First-principles data

r²SCAN+rVV10 predicts that orthorhombic I<sub>2</sub>OTa (space group Pmmn, No. 59) has a magnetic moment of 0.00 μ_B/atom.
r²SCAN gives tetragonal BeClH (space group I-4m2, No. 119) a magnetic moment of 0.00 μ_B/atom.
r²SCAN+rVV10 gives tetragonal Co<sub>5</sub>Fe<sub>3</sub> (space group P-4m2, No. 115) a magnetic moment of 2.24 μ_B/atom.
r²SCAN gives orthorhombic AlB<sub>4</sub>Np (space group Pbam, No. 55) (remark: the magnetic order is undecided) a magnetic moment of 0.00 μ_B/atom.
r²SCAN+rVV10 gives monoclinic NiTe<sub>4</sub>Ti<sub>2</sub> (space group C2/m, No. 12) a magnetic moment of 0.00 μ_B/atom.
r²SCAN gives TaWTi2 (space group F-43m) (remark: doubtful) a magnetic moment of 0.50 μ_B/atom.
r²SCAN predicts that monoclinic ordered RuGe<sub>0.5</sub>Si<sub>0.5</sub> (space group P2<sub>1</sub>, No. 4) has a magnetic moment of 0.00 μ_B/atom.
r²SCAN predicts that hexagonal B<sub>2</sub>EuH<sub>2</sub>O<sub>3</sub> (space group P6<sub>3</sub>cm, No. 185) has a magnetic moment of 0.88 μ_B/atom.
HSEsol predicts that KNdS2 (space group R-3m) (remark: 4f moments left out) has a magnetic moment of 0.00 μ_B/atom.
PBE+U gives monoclinic Nb<sub>2</sub>NiO<sub>8</sub>Sn (space group C2/m, No. 12) (+0.5% equibiaxial strain in (001)) a magnetic moment of 0.17 μ_B/atom.
PBE gives orthorhombic K<sub>2</sub>O<sub>4</sub>S (space group Cmcm, No. 63) a magnetic moment of 0.00 μ_B/atom.
r²SCAN predicts that tetragonal Nb<sub>5</sub>SSe (space group I4mm, No. 107) has a magnetic moment of 0.00 μ_B/atom.
PBE predicts that tetragonal Co<sub>2</sub>EuSi<sub>2</sub> (space group I4/mmm, No. 139) has a magnetic moment of 0.00 μ_B/atom.
HSE06 gives CuAu-ordered CuInS2 (space group P-4m2) a magnetic moment of 0.00 μ_B/atom.
r²SCAN+rVV10 predicts that orthorhombic CaCuGa (space group Pnma, No. 62) has a magnetic moment of 0.00 μ_B/atom.
PBEsol gives LaBiNb2O8 (space group C2) a magnetic moment of 0.00 μ_B/atom.
r²SCAN predicts that Bi8GaB23S48 (space group P1) has a magnetic moment of 0.00 μ_B/atom.
r²SCAN predicts that SrV2H6 (space group Fd-3m) has a magnetic moment of 0.00 μ_B/atom.
r²SCAN+U predicts that orthorhombic AlBO<sub>4</sub>V (space group Cmcm, No. 63) has a magnetic moment of 0.00 μ_B/atom.
r²SCAN+U predicts that rhombohedral Ba<sub>3</sub>MnO<sub>9</sub>Ru<sub>2</sub> (space group R-3m, No. 166) has a magnetic moment of 0.07 μ_B/atom.
r²SCAN+U gives Li4WO5 (space group Cc) a magnetic moment of 0.00 μ_B/atom.
r²SCAN gives InAg<sub>2</sub>Pr (space group Fm-3m) (remark: 4f moments left out) a magnetic moment of 0.00 μ_B/atom.
r²SCAN gives monoclinic Cs<sub>2</sub>O<sub>12</sub>Pt<sub>3</sub>Te<sub>2</sub> (space group C2/m, No. 12) a magnetic moment of 0.00 μ_B/atom.
r²SCAN predicts that monoclinic O<sub>3</sub>SeTl<sub>2</sub> (space group Cm, No. 8) has a magnetic moment of 0.00 μ_B/atom.
rev-vdW-DF2 predicts that InSbSe3 (space group R3m) has a magnetic moment of 0.00 μ_B/atom.
r²SCANh predicts that cubic Ba<sub>2</sub>NbO<sub>6</sub>Sm (space group Fm-3m, No. 225) (remark: 4f moments left out) has a magnetic moment of 0.00 μ_B/atom.
r²SCANh predicts that hexagonal CsScSe<sub>2</sub> (space group P6<sub>3</sub>/mmc, No. 194) has a magnetic moment of 0.00 μ_B/atom.
r²SCAN predicts that orthorhombic As<sub>2</sub>Li<sub>2</sub>NiRu (space group Pmc2<sub>1</sub>, No. 26) has a magnetic moment of 0.00 μ_B/atom.
r²SCAN gives tetragonal Mg<sub>2</sub>O<sub>3</sub>Zn (space group I4/mmm, No. 139) a magnetic moment of 0.00 μ_B/atom.
r²SCAN gives cubic Co<sub>7</sub>Fe<sub>7</sub>Si<sub>2</sub> (space group P-43m, No. 215) a magnetic moment of 1.87 μ_B/atom.
r²SCAN predicts that cubic BeNaSb (space group P2<sub>1</sub>3, No. 198) has a magnetic moment of 0.00 μ_B/atom.
r²SCAN gives tetragonal Ba<sub>3</sub>Br<sub>4</sub>EuF<sub>4</sub> (space group P4mm, No. 99) a magnetic moment of 0.58 μ_B/atom.